Crystal & Space group & Functional & Magnetic moment [μB/formula unit] \\
\hline
ZnSeF6 & P-1 & r2SCAN+rVV10 & 0.00 \\